DFT results

[r²SCAN] AgCrTeO6 in Cc: bulk modulus divided by modulus of rigidity = 2.46, longitudinal wave speed cL = 5.23 km s⁻¹, transverse wave speed cT = 2.68 km s⁻¹, average sound speed v_avg = 3.00 km s⁻¹, Debye temperature TD = 391 K, κL,min = 1.1 W/m·K